DFT results

Q: What does r2SCAN give for langasite-type La₃Ga₅ZrO₁₄?
A: The highest phonon frequency is 753 cm-1, the mean phonon frequency is 342 cm-1, the Debye temperature of the mean phonon frequency is 657 K, the widest phonon gap is 17 cm-1, the zero point energy is 63.7 meV/atom and the isochoric specific heat at 298 K is 0.411 J/(g K).

Task: estimate the r2SCAN result for ScRuZn2 (space group I4/mmm).
Answer: quadrupole coupling size (Ru) 114 MHz, highest NQR line (Ru) 34.3 MHz, field gradient Vzz (Zn) -4.71 ×10²¹ V/m², field gradient's asymmetry (Zn) 0.00, quadrupole coupling size (Zn) 13.9 MHz and highest NQR line (Zn) 4.16 MHz

Task: estimate the r2SCAN result for KMgAlH₆ (space group P312).
Answer: field gradient Vzz (K) -1.98 ×10²¹ V/m², field gradient's asymmetry (K) 0.00, quadrupole coupling size (K) 2.88 MHz, highest NQR line (K) 1.44 MHz, field gradient Vzz (Mg) 0.53 ×10²¹ V/m² and field gradient's asymmetry (Mg) 0.00

Q: What does r2SCAN+rVV10 give for LaBi₅O₉ (space group Cm)?
A: The mean Bader basin volume (La) is 18.1 Å³, the mean Bader basin volume (Bi) is 20.0 Å³ and the mean Bader basin volume (O) is 14.2 Å³.